Computed values

HSE06 run on cubic CdCu7 (Fm-3m, cubic) finished: conventional cell volume = 418.1 Å³, number of formula units Z = 4, volume per atom = 13.06 Å³
r2SCAN+U+rVV10 run on monoclinic CdCl12Mn5 (C2/m, monoclinic) finished: volume of the unit cell (Z = 2) = 833.8 Å³
PBEsol run on tetragonal GeIrRuTi (I-4m2, tetragonal) finished: unit cell volume (8 atoms) = 111.8 Å³
PET-OMat-S (machine-learned potential) run on monoclinic C4TaTi2W (C2/m, monoclinic) finished: cell volume V = 168.3 Å³, number of formula units Z = 2, volume per atom = 10.52 Å³
HSE06 run on tetragonal Co4Cu2Nb5Ta (I4/mmm, tetragonal) finished: cell volume = 338.6 Å³, number of formula units Z = 2
MACE-MPA-0 (machine-learned potential) run on PtCu5Al4 (P3m1) finished: volume of the unit cell = 139.2 Å³, number of formula units Z = 1
PBEsol run on orthorhombic Sc2Zn (Pnma, orthorhombic) finished: volume of the conventional unit cell (12 atoms) = 237.0 Å³, volume per atom = 19.75 Å³
PET-OMat-S (machine-learned potential) run on rhombohedral BaCuGe2 (R-3m, rhombohedral) finished: cell volume V (hexagonal axes, 12 atoms) = 282.6 Å³, volume per atom = 23.55 Å³
PET-MAD-S 1.6 (machine-learned potential) run on LaCuAuGe2 (I-4m2) finished: volume of the conventional unit cell = 193.7 Å³, number of atoms in the cell = 10
AM05 run on rhombohedral AsClSr2 (R-3m, rhombohedral) finished: unit-cell volume (hexagonal axes) = 367.2 Å³, number of formula units Z = 3
r2SCAN+rVV10 run on trigonal GaMn3RuSb5 (P3m1, trigonal) finished: unit cell volume (80 atoms) = 1766 Å³
r2SCAN run on monoclinic Ba6SSe4Te (C2/m, monoclinic) finished: conventional cell volume (Z = 2) = 894.8 Å³, volume per atom = 37.28 Å³
MACE-MPA-0+D3(BJ) (machine-learned potential) run on CsNiCl3 (P63/mmc) finished: cell volume = 267.6 Å³, number of formula units Z = 2
rev-vdW-DF2 run on cubic O2Zr (Fm-3m, cubic) finished: cell volume V = 132.4 Å³, number of formula units Z = 4, volume per atom = 11.04 Å³
PBEsol run on trigonal Al2C4TaTi5 (P-3m1, trigonal) finished: unit-cell volume (12 atoms) = 151.1 Å³
r2SCAN run on CaAu4Cd2 (I4/mmm) finished: unit-cell volume = 284.3 Å³, number of atoms in the cell = 14